Computed values

Zn2TaN3 in Cmc2_1, Ta_Zn center by r2SCAN with HSE06 band edges => emission FWHM at 300 K for hole capture in charge state +2 0.55 eV
SbI5Cl6 in P-1 by r2SCAN+rVV10 => average Bader volume per Sb atom 12.4 Å³, average Bader volume per I atom 42.3 Å³, average Bader volume per Cl atom 31.7 Å³
Cs2RbBr3 in P-3m1 by r2SCAN+rVV10 => Rb quadrupolar coupling constant CQ (absolute value) 3.93 MHz, highest Rb NQR frequency 1.97 MHz
PdCu8 in I4/mmm, uniaxial strain ε = -1.2% along [001] by PET-OMAD-S (machine-learned potential) => mean atomic volume 11.7 Å^3/atom